Within DFT-r2SCAN, In2BiSbTe4 [P2/m] is found to have a V/N of 32.9 Å³/atom.

Within DFT-r2SCAN, the Ti-Ni-Pt compound Ti4Ni3Pt3 [Amm2, orthorhombic] (periodic 1/1 multilayer) is found to have a V/N of 14.3 Å³/atom.

Within r²SCAN+rVV10, CaPS4 [P-1, triclinic] is found to have a V/N of 24.9 Å³/atom.

Within DFT-r2SCAN, the Hf-Ti-Ir compound Hf3TiIr12 [P4/mmm, tetragonal] is found to have a CIELAB lightness of 77, an a* value of 0.00, a CIELAB b* of -6 and a CIE 1976 a,b chroma of 6.

KLiZrSe3 [P21/m] was studied in r²SCAN+rVV10 shifted to the HSE06 gap, where its n∞ equals 2.52, its ε_inf equals 6.36, its refractive index at a wavelength of 589 nm equals 3.08, its double refraction at long wavelengths equals 0.312, its Δn at 589 nm equals 0.999 and its direct absorption edge (α = 1 μm⁻¹) equals 1.97 eV.

fibrous red P(001) surface [P-1, triclinic] (P-terminated, with 3 P beneath, from the bulk band edges) was studied in DFT-HSE06, where its VBM depth below vacuum equals 6.03 eV.

Within r²SCAN + spin-orbit coupling, the calcium zirconium nitride CaZrN2 [R-3m, rhombohedral] (remark: The undoped crystal's own electrons and holes change the coefficient by 10 μV/K or more up to 10¹⁸ per cm³ at 900 K, and the second set's often at heavier doping and lower temperature too. Those values hang on the gap, and on giving electrons and holes the same relaxation time. r2SCAN usually makes a gap too narrow. HSE06 gives these bands a gap of 1.38 eV) is found to have a conductivity-to-relaxation-time ratio (undoped, a direction, 600 K) of 0.0029 ×10¹⁸ per Ω m s, a conductivity-to-relaxation-time ratio (undoped, a direction, 900 K) of 0.077 ×10¹⁸ per Ω m s, a conductivity-to-relaxation-time ratio (undoped, c direction, 600 K) of 0.0023 ×10¹⁸ per Ω m s and a conductivity-to-relaxation-time ratio (undoped, c direction, 900 K) of 0.061 ×10¹⁸ per Ω m s.

La6IrPt3 [P21/c] was studied in DFT-r2SCAN, where its Pt 5d electron count per atom (filled states) equals 8.9 and its DOS-weighted average of E − EF over occupied Pt 5d states equals -3.58 eV.

Within r²SCAN+rVV10, the PtCoO2(0001)/Rb2PbCl6(111) interface is found to have a minimum atom–atom distance between film and substrate of 2.29 Å and an interface dipole (ID) of 0.17 eV.

Within DFT-r2SCAN, the scandium tungsten antimonide Sc6WSb2 [P-62m, hexagonal] is found to have a reflectivity for light of wavelength 450 nm of 44 %, a reflectivity for light of wavelength 550 nm of 44 %, a reflectivity for light of wavelength 633 nm of 59 % and a reflectivity for light of wavelength 650 nm of 59 %.

AtBi2LaO4 [P4/mmm, tetragonal] was studied in DFT-r2SCAN, where its size of the Bi NMR quadrupolar coupling CQ equals 163 MHz, its frequency of the uppermost Bi NQR line equals 27.2 MHz, its electric field gradient Vzz at O equals 7.96 ×10²¹ V/m², its quadrupole asymmetry parameter for oxygen equals 0.76, its size of the O NMR quadrupolar coupling CQ equals 4.92 MHz and its frequency of the uppermost O NQR line equals 1.36 MHz.

Within r²SCAN+rVV10, the AlGaN2(100)/Ru(10-11) interface (remark: this method missed its lab check) is found to have an out-of-plane static dielectric constant of the film of 8.76.